Calculated properties

r²SCAN predicts that YSbO3 (R3m) has an electron effective mass m* of 0.70 m_e.